{"formula": "Tl2InGaTe4", "sg": "I-42m, tetragonal", "xc": "r2SCAN+rVV10", "net spin moment [μB per atom]": 0.0}
{"formula": "CrAu8Ag2", "sg": "P-1", "case": "(001) surface, 7.6 Å film", "xc": "r²SCAN", "remark": "not the ground state", "net spin moment [μB per atom]": 0.4}